DFT results

## PbO in I4/m
r2SCAN+rVV10 results
bulk modulus K: 21 GPa
measured: PbO (phase not stated): bulk modulus 23.1 GPa

## Ba3ScTa2O9 in P-3m1
DFT (r2SCAN) results
bulk modulus K: 170 GPa

## Lu2Ge2O7 in C2/m, spin polarisation off
DFT (r2SCAN) results
bulk modulus K: 142 GPa

## Cu(NH3)2Br in C2/c
r2SCAN+rVV10 results
bulk modulus K: 16 GPa